First-principles data

W2IrPtNi2 (No. 99) was studied in PBEsol, where its cell volume V (6 atoms) equals 81.15 Å³.